Computed values

- orthorhombic V2C (010)/rhombohedral MgAl2Se4 (0001): r2SCAN+rVV10 (remark: this method failed a lab check: work of separation) work of separation 0.98 J/m²